Computed values

- Sc4N3 (#166): r²SCAN r2SCAN resistivity of a square wire of width 8 nm at 300 K, including any spin-orbit correction 34.8 micro-ohm cm, Drude relaxation time at 300 K (r2SCAN, with any spin-orbit correction) 25.7 fs, phonon contribution to the resistivity at 77 K from Ziman's formula with the r2SCAN functional and any spin-orbit coupling (SOC) correction 0.90 micro-ohm cm, Drude plasma frequency from r2SCAN, SOC-corrected where applicable 2.87 eV, temperature coefficient of the phonon-limited resistivity at 300 K (r2SCAN, with any spin-orbit correction) 0.491 % per K, ρ_max/ρ_min over directions (r2SCAN, SOC-corrected where applicable) 6.18
- Al2ZnNi3 (#164), spin-orbit: if heavy: r²SCAN r2SCAN resistivity of a square wire of width 8 nm at 300 K, including any spin-orbit correction 14.9 micro-ohm cm